| crystal | symmetry | case | method | remark | result |
|---|---|---|---|---|---|
| orthorhombic calcium zirconate | - | chlorine at the oxygen position (Cl(O)), 4c (0.46, 0.25, 0.61) | r²SCAN with HSE06 band edges | further charges may be stable | E_ZPL (hole capture, initial charge 0) 5.41 eV; Franck–Condon relaxation energy on hole trapping by the 0 charge state 0.78 eV; mean energy of the phonons coupled to hole capture by a centre of charge 0 77 meV; S (Huang–Rhys, lower bound) for h⁺ capture at q = 0 10.1; classical activation barrier to radiationless hole capture at a centre of charge 0 6.90 eV; emission peak energy for radiative hole capture in charge state 0 4.63 eV |
| α-silicon nitride | - | antisite nitrogen on the silicon sublattice (N(Si)), 6c (0.08, 0.51, 0) | r²SCAN with HSE06 band edges | further charges may be stable | E_ZPL (hole capture, initial charge -1) 3.17 eV; Franck–Condon relaxation energy on hole trapping by the -1 charge state 1.24 eV; mean energy of the phonons coupled to hole capture by a centre of charge -1 56 meV; classical activation barrier to radiationless hole capture at a centre of charge -1 0.76 eV; emission peak energy for radiative hole capture in charge state -1 1.93 eV; full width at half maximum of the emission band at 300 K for hole capture at charge -1 0.69 eV |
| Lu5GaS9 | P-1 | lutetium vacancy (V(Lu)), on the 2i (0.25, 0.49, 0.01) site | r²SCAN with HSE06 band edges | further charges may be stable | no-phonon line energy for electron trapping by the defect in charge state +1 1.38 eV; classical ΔEb for nonradiative electron capture at charge +1 0.00 eV |
| aragonite-type lead carbonate | - | nitrogen at the oxygen position (N(O)), 4c (0.1, 0.25, 0.59) | r²SCAN with HSE06 band edges | - | no-phonon line energy for electron trapping by the defect in charge state 0 2.83 eV; reorganization energy for electron capture by the q = 0 defect 1.42 eV; mean phonon energy of the q → q − 1 electron-capture transition with q = 0 64 meV; classical ΔEb for nonradiative electron capture at charge 0 0.35 eV; free-to-bound emission peak (radiative electron capture, initial q = 0) 1.41 eV; FWHM at 300 K of the luminescence from electron capture by a centre of charge 0 0.77 eV |
| xenotime YPO4 | I41/amd | C on O's site | r²SCAN with HSE06 band edges | further charges may be stable | E_ZPL (hole capture, initial charge -1) 4.14 eV; Franck–Condon relaxation energy on hole trapping by the -1 charge state 1.08 eV; mean energy of the phonons coupled to hole capture by a centre of charge -1 83 meV; S (Huang–Rhys, lower bound) for h⁺ capture at q = -1 13.1; classical activation barrier to radiationless hole capture at a centre of charge -1 2.15 eV; emission peak energy for radiative hole capture in charge state -1 3.05 eV |
| Li4TaNb3O12 | R3 | antisite tantalum on the niobium sublattice (Ta(Nb)), Wyckoff site 3a, x = 0, y = 0, z = 0.11 | r²SCAN with HSE06 band edges | further charges may be stable | no-phonon line energy for electron trapping by the defect in charge state +4 4.08 eV; reorganization energy for electron capture by the q = +4 defect 3.23 eV |
| Sr3AlAs3 | Cmce | antisite arsenic on the aluminum sublattice (As(Al)) | r²SCAN+rVV10 with HSE06 band edges | - | no-phonon line energy for electron trapping by the defect in charge state +1 0.97 eV; reorganization energy for electron capture by the q = +1 defect 0.29 eV; mean phonon energy of the q → q − 1 electron-capture transition with q = +1 22 meV; lower bound on the Huang–Rhys factor S for electron capture in charge state +1 13.2; classical ΔEb for nonradiative electron capture at charge +1 0.40 eV; free-to-bound emission peak (radiative electron capture, initial q = +1) 0.68 eV |
| Ag3P11 | Cm | N on P's site, site 2a at 0.81 0 0.04 | r²SCAN with HSE06 band edges | - | E_ZPL (hole capture, initial charge -2) 1.18 eV; Franck–Condon relaxation energy on hole trapping by the -2 charge state 0.32 eV; mean energy of the phonons coupled to hole capture by a centre of charge -2 18 meV; S (Huang–Rhys, lower bound) for h⁺ capture at q = -2 17.3; classical activation barrier to radiationless hole capture at a centre of charge -2 0.60 eV; emission peak energy for radiative hole capture in charge state -2 0.87 eV |
| La2GaN3 | C2/c | chromium at the gallium position (Cr(Ga)) | r²SCAN with HSE06 band edges | further charges may be stable | E_ZPL (hole capture, initial charge +2) 1.41 eV; Franck–Condon relaxation energy on hole trapping by the +2 charge state 0.51 eV; mean energy of the phonons coupled to hole capture by a centre of charge +2 75 meV; S (Huang–Rhys, lower bound) for h⁺ capture at q = +2 6.8; classical activation barrier to radiationless hole capture at a centre of charge +2 0.41 eV; emission peak energy for radiative hole capture in charge state +2 0.91 eV |
| zinc sulfide (ZnS) | P3m1 | hydrogen interstitial (H(i)) | r²SCAN with HSE06 band edges | - | E_ZPL (hole capture, initial charge -1) 1.72 eV; Franck–Condon relaxation energy on hole trapping by the -1 charge state 0.75 eV; mean energy of the phonons coupled to hole capture by a centre of charge -1 23 meV; S (Huang–Rhys, lower bound) for h⁺ capture at q = -1 33.3; classical activation barrier to radiationless hole capture at a centre of charge -1 0.31 eV; emission peak energy for radiative hole capture in charge state -1 0.97 eV |
| AgCd2GaSe4 | I-42m | cobalt at the gallium position (Co(Ga)) | r²SCAN+rVV10 with HSE06 band edges | - | no-phonon line energy for electron trapping by the defect in charge state 0 0.86 eV; reorganization energy for electron capture by the q = 0 defect 0.14 eV; free-to-bound emission peak (radiative electron capture, initial q = 0) 0.72 eV; FWHM at 300 K of the luminescence from electron capture by a centre of charge 0 0.20 eV |
| Sr3ZnPtO6 | R-3c | Li on Sr's site | r²SCAN with HSE06 band edges | further charges may be stable | no-phonon line energy for electron trapping by the defect in charge state 0 3.61 eV; reorganization energy for electron capture by the q = 0 defect 0.69 eV; mean phonon energy of the q → q − 1 electron-capture transition with q = 0 64 meV; lower bound on the Huang–Rhys factor S for electron capture in charge state 0 10.7; classical ΔEb for nonradiative electron capture at charge 0 3.09 eV; free-to-bound emission peak (radiative electron capture, initial q = 0) 2.92 eV |
| K2Zr(BO3)2 | R-3m | barium at the potassium position (Ba(K)) | r²SCAN with HSE06 band edges | further charges may be stable | E_ZPL (hole capture, initial charge 0) 4.41 eV; Franck–Condon relaxation energy on hole trapping by the 0 charge state 0.98 eV; mean energy of the phonons coupled to hole capture by a centre of charge 0 105 meV; S (Huang–Rhys, lower bound) for h⁺ capture at q = 0 9.4; classical activation barrier to radiationless hole capture at a centre of charge 0 2.97 eV; emission peak energy for radiative hole capture in charge state 0 3.42 eV |
| ferroelectric orthorhombic zirconia | - | oxygen vacancy (V(O)), Wyckoff site 4a, x = 0.13, y = 0.43, z = 0.36 | HSE06 | further charges may be stable | E_ZPL (hole capture, initial charge +1) 3.71 eV; Franck–Condon relaxation energy on hole trapping by the +1 charge state 1.07 eV; mean energy of the phonons coupled to hole capture by a centre of charge +1 53 meV; S (Huang–Rhys, lower bound) for h⁺ capture at q = +1 20.2; classical activation barrier to radiationless hole capture at a centre of charge +1 1.63 eV; emission peak energy for radiative hole capture in charge state +1 2.64 eV |
| In2AlSb3 | I-4m2 | oxygen at the antimony position (O(Sb)), Wyckoff position 4f (0, 0.5, 0.58) | r²SCAN+rVV10 with HSE06 band edges | - | E_ZPL (hole capture, initial charge 0) 0.47 eV; Franck–Condon relaxation energy on hole trapping by the 0 charge state 0.38 eV; mean energy of the phonons coupled to hole capture by a centre of charge 0 14 meV; S (Huang–Rhys, lower bound) for h⁺ capture at q = 0 27.5; classical activation barrier to radiationless hole capture at a centre of charge 0 0.01 eV |
| K2ThSeS2 | C2/m | Se vacancy | r²SCAN+rVV10 with HSE06 band edges | further charges may be stable | E_ZPL (hole capture, initial charge +1) 1.89 eV; Franck–Condon relaxation energy on hole trapping by the +1 charge state 0.73 eV; mean energy of the phonons coupled to hole capture by a centre of charge +1 21 meV; S (Huang–Rhys, lower bound) for h⁺ capture at q = +1 34.1; classical activation barrier to radiationless hole capture at a centre of charge +1 0.46 eV; emission peak energy for radiative hole capture in charge state +1 1.16 eV |
| AgCu2TaSe4 | P-42m | tungsten at the tantalum position (W(Ta)) | r²SCAN+rVV10 with HSE06 band edges | - | E_ZPL (hole capture, initial charge 0) 1.28 eV; Franck–Condon relaxation energy on hole trapping by the 0 charge state 0.05 eV; emission peak energy for radiative hole capture in charge state 0 1.23 eV; full width at half maximum of the emission band at 300 K for hole capture at charge 0 0.12 eV |
| BaCl2·H2O | Pnma | interstitial oxygen (O(i)) | r²SCAN with HSE06 band edges | - | no-phonon line energy for electron trapping by the defect in charge state +1 5.63 eV; reorganization energy for electron capture by the q = +1 defect 1.24 eV; mean phonon energy of the q → q − 1 electron-capture transition with q = +1 52 meV; lower bound on the Huang–Rhys factor S for electron capture in charge state +1 23.7; classical ΔEb for nonradiative electron capture at charge +1 3.88 eV; free-to-bound emission peak (radiative electron capture, initial q = +1) 4.39 eV |
| tialite (aluminum titanate) | - | nitrogen at the oxygen position (N(O)), 4c (0, 0.24, 0.25) | r²SCAN with HSE06 band edges | - | no-phonon line energy for electron trapping by the defect in charge state 0 3.41 eV; reorganization energy for electron capture by the q = 0 defect 1.06 eV; mean phonon energy of the q → q − 1 electron-capture transition with q = 0 75 meV; lower bound on the Huang–Rhys factor S for electron capture in charge state 0 14.0; free-to-bound emission peak (radiative electron capture, initial q = 0) 2.35 eV |
| C9H10N4S2 | P-1 | carbon vacancy (V(C)), on the 2i (0.09, 0.72, 0.44) site | r²SCAN+rVV10 with HSE06 band edges | - | E_ZPL (hole capture, initial charge -1) 2.77 eV; Franck–Condon relaxation energy on hole trapping by the -1 charge state 0.68 eV; mean energy of the phonons coupled to hole capture by a centre of charge -1 148 meV; classical activation barrier to radiationless hole capture at a centre of charge -1 1.63 eV; emission peak energy for radiative hole capture in charge state -1 2.10 eV; full width at half maximum of the emission band at 300 K for hole capture at charge -1 0.75 eV |
| In3AsSe6 | P-1 | germanium at the arsenic position (Ge(As)) | r²SCAN+rVV10 with HSE06 band edges | further charges may be stable | no-phonon line energy for electron trapping by the defect in charge state 0 0.80 eV; reorganization energy for electron capture by the q = 0 defect 0.38 eV; mean phonon energy of the q → q − 1 electron-capture transition with q = 0 17 meV; lower bound on the Huang–Rhys factor S for electron capture in charge state 0 22.6; classical ΔEb for nonradiative electron capture at charge 0 0.12 eV; free-to-bound emission peak (radiative electron capture, initial q = 0) 0.42 eV |
| 2H-WS2 | P63/mmc | interstitial Ni | HSE06 | further charges may be stable | no-phonon line energy for electron trapping by the defect in charge state +1 1.14 eV; reorganization energy for electron capture by the q = +1 defect 0.16 eV; mean phonon energy of the q → q − 1 electron-capture transition with q = +1 38 meV; lower bound on the Huang–Rhys factor S for electron capture in charge state +1 4.1; classical ΔEb for nonradiative electron capture at charge +1 1.55 eV; free-to-bound emission peak (radiative electron capture, initial q = +1) 0.98 eV |
| Sr2Zr3O8 | C2/m | lithium at the strontium position (Li(Sr)) | r²SCAN with HSE06 band edges | further charges may be stable | no-phonon line energy for electron trapping by the defect in charge state 0 4.31 eV; reorganization energy for electron capture by the q = 0 defect 1.43 eV; mean phonon energy of the q → q − 1 electron-capture transition with q = 0 49 meV; lower bound on the Huang–Rhys factor S for electron capture in charge state 0 29.0; classical ΔEb for nonradiative electron capture at charge 0 1.44 eV; free-to-bound emission peak (radiative electron capture, initial q = 0) 2.88 eV |
| AsS2 | P2_1 | hydrogen interstitial (H(i)) | r²SCAN+rVV10 with HSE06 band edges | further charges may be stable | E_ZPL (hole capture, initial charge -1) 1.33 eV; Franck–Condon relaxation energy on hole trapping by the -1 charge state 0.82 eV; emission peak energy for radiative hole capture in charge state -1 0.51 eV; full width at half maximum of the emission band at 300 K for hole capture at charge -1 0.49 eV |